DFT results

ilmenite-type MnSnO3 | r2SCAN+U | unit cell volume (hexagonal axes) 363.3 Å³ | number of formula units Z 6
GaInN2 (#12) | DFT (PBEsol) | volume of the conventional unit cell 87.84 Å³ | number of formula units Z 2 | volume per atom 10.98 Å³
IrIn2 (#12) | HISS | cell volume 235.7 Å³ | number of formula units Z 4 | volume per atom 19.64 Å³
GaS (#166) | r2SCAN+D3(BJ) | unit-cell volume (hexagonal axes, Z = 6) 258.0 Å³
Ag (#166) | SCC-DFTB (tight binding) | volume of the conventional unit cell (hexagonal axes, 9 atoms) 173.5 Å³
In4AlP3As2 (#160) | PET-OMat-S (machine-learned potential) | unit cell volume (hexagonal axes) 793.3 Å³ | number of atoms in the cell 30 | volume per atom 26.44 Å³
ScPdCoIn (#216) | DFT (PBEsol) | volume of the unit cell (Z = 4) 253.5 Å³ | volume per atom 15.84 Å³
CaCu4As2 (R-3m) | PET-OMat-S (machine-learned potential) | unit cell volume (hexagonal axes, Z = 3) 340.1 Å³ | volume per atom 16.20 Å³
Sc2RuRhCo4C2 (#139) | DFT (PBEsol) | unit-cell volume 230.5 Å³ | number of formula units Z 2
SrCu2O2 (I41/amd) | B3LYP | volume of the conventional unit cell 309.4 Å³ | number of formula units Z 4
BiCdO2I (#36) | vdW-DF3-opt2 | unit cell volume 456.8 Å³ | number of formula units Z 4 | volume per atom 22.84 Å³
Sb2Te3 (#166) | DFT-LDA | cell volume V (hexagonal axes, Z = 3) 457.0 Å³ | volume per atom 30.46 Å³
Ce15B8N25 (#167) | r2SCAN+D4 | cell volume (hexagonal axes, 288 atoms) 3632 Å³
SrAgAu10 (#47) | r2SCAN meta-GGA | conventional cell volume 246.6 Å³ | number of atoms in the cell 12
ScAl3N4 (#215) | DFT (PBEsol) | unit cell volume 91.01 Å³ | number of formula units Z 1
BaSrTiS4 (P21/m) | HSE06 hybrid DFT | unit-cell volume 382.8 Å³ | number of formula units Z 2
HfTiMnPt (#99) | HSE06 hybrid DFT | volume of the unit cell 62.48 Å³ | number of atoms in the cell 4 | volume per atom 15.62 Å³
delta-CsPbI3 (#62) | HSE06 hybrid DFT | volume of the unit cell 949.0 Å³ | number of atoms in the cell 20
AuCu4Pd (#216) | r2SCAN+SOC | conventional cell volume 312.0 Å³ | number of atoms in the cell 24
LiO8 (#8) | r2SCAN meta-GGA | unit cell volume (18 atoms) 183.5 Å³
C15 LaNi2 | MACE-MPA-0 (machine-learned potential) | cell volume V (24 atoms) 397.5 Å³ | volume per atom 16.56 Å³
MgZn4O5 (P21) | r2SCAN+rVV10 | unit-cell volume 234.2 Å³ | number of atoms in the cell 20
RbU3O9 (#191) | r2SCAN meta-GGA | cell volume V (13 atoms) 232.3 Å³ | volume per atom 17.87 Å³
YScCS (#187) | r2SCAN meta-GGA | unit-cell volume 138.1 Å³ | number of atoms in the cell 8